First-principles data

Calculations on PtV2HfS8 (#12) with r2SCAN yield a cell volume V (24 atoms) of 478.6 Å³ and a volume per atom of 19.94 Å³.

With SevenNet-l3i5 (machine-learned potential), we obtain for Rh4MgCa3N4 (#139) a unit-cell volume (Z = 2) of 364.4 Å³.

Calculations on Ru5Ti3 (#123) with PBEsol yield a volume of the conventional unit cell (8 atoms) of 112.4 Å³.

With PBEsol, we obtain for GaZn2LiS4 (#121) a conventional cell volume of 309.0 Å³ and a number of atoms in the cell of 16.

Calculations on InTiSrSi2 (#11) with r2SCAN yield a unit cell volume of 880.8 Å³ and a number of formula units Z of 8.

With GFN1-xTB (tight binding), we obtain for B2NP (#115) a unit cell volume of 35.47 Å³, a number of formula units Z of 1 and a volume per atom of 8.867 Å³.

With Stillinger-Weber (force field), we obtain for HgZnSeTe (#160) a volume of the unit cell (hexagonal axes) of 332.3 Å³ and a number of atoms in the cell of 12.

With HSE06, we obtain for Al3BN2As2 (Cm) a cell volume V of 222.3 Å³, a number of atoms in the cell of 16 and a volume per atom of 13.89 Å³.

With PBE, we obtain for γ-Bi2Pt a unit-cell volume of 243.8 Å³ and a number of formula units Z of 3.

With r2SCAN, we obtain for Cu3Sc (#225) a unit cell volume of 222.7 Å³ and a number of formula units Z of 4.

With SCAN, we obtain for GaIrTiBe (#216) a conventional cell volume (16 atoms) of 210.2 Å³.

With r2SCAN, we obtain for CuCo2Ti3 (#164) a unit cell volume (6 atoms) of 82.34 Å³.

With AM05, we obtain for CsCl-type CsI (Pm-3m) a unit cell volume of 96.46 Å³ and a number of formula units Z of 1.

With HSE06, we obtain for Al5Co2Ru3 (#10) a unit cell volume of 124.4 Å³ and a number of atoms in the cell of 10.

Calculations on HoB12 (#225) with PBEsol yield a cell volume (52 atoms) of 410.6 Å³.

With r2SCAN, we obtain for V11S21 (#148) a volume of the conventional unit cell (hexagonal axes, 192 atoms) of 3521 Å³ and a volume per atom of 18.34 Å³.

With MACE-MPA-0 (machine-learned potential), we obtain for FeCaCl5 (#15) (remark: not the ground state) a conventional cell volume of 747.5 Å³, a number of formula units Z of 4 and a volume per atom of 26.70 Å³.

Calculations on MoMnSr2O6 (#87) with PET-OMat-S (machine-learned potential) yield a cell volume V of 264.3 Å³, a number of formula units Z of 2 and a volume per atom of 13.21 Å³.

Calculations on K2LiScCl6 (Fm-3m) with PBE yield a unit cell volume (Z = 4) of 1035 Å³.

Calculations on SbBP2 (#164) with rev-vdW-DF2 yield a volume of the unit cell of 141.0 Å³, a number of formula units Z of 2 and a volume per atom of 17.62 Å³.

With r2SCAN, we obtain for Sr2N2F (#15) (remark: doubtful: two programs disagree under PBEsol) a volume of the conventional unit cell of 356.7 Å³ and a number of atoms in the cell of 20.

With r2SCAN, we obtain for PtW6Ta (#129) a unit cell volume (Z = 2) of 257.6 Å³.

Calculations on BeKF3 (#36) with r2SCAN+rVV10 yield a cell volume V of 279.8 Å³ and a number of atoms in the cell of 20.

With r2SCAN, we obtain for Mg11Ba6F34 (#2) a volume of the unit cell (Z = 1) of 671.2 Å³.